DFT results

[r2SCAN] monoclinic lutetium orthoniobate (LuNbO₄) (P2/c, #13), (0 1 0) surface, 2 O termination above Lu: surface energy per unit area = 0.77 J/m²
[r2SCAN] RaTl2GePo4 (P-421c), (211) surface: surface energy per unit area = 0.26 J/m²
[r2SCAN+U] triclinic lithium iron(III) diphosphate (LiFeP₂O₇) (P1̄, #2), (0 1 0) surface (remark: may be polar): surface energy per unit area = 0.55 J/m²
[r2SCAN+rVV10] monoclinic Rb₄AsCl₃ (0 1 0) surface (P2₁, #4) (remark: may be polar): surface energy per unit area = 0.23 J/m²
[r2SCAN] monoclinic Ge₂Te₃ (0 0 1) surface (C2, #5): surface energy per unit area = 0.04 J/m²
[WC] BiAs3 (R-3m), (0001) surface, 7.3 Å film (remark: doubtful: it includes the strain energy of another functional's geometry): surface energy per unit area = 0.24 J/m²
[r2SCAN] orthorhombic BaNiSi₂ (0 1 1) surface (Pmmn, #59), Ba termination above Si: surface energy per unit area = 1.17 J/m²
[HISS] orthorhombic VPd₅ (0 1 0) surface (Cmmm, #65), 22.8 Å film (remark: doubtful: it includes the strain energy of another functional's geometry): surface energy per unit area = 1.22 J/m²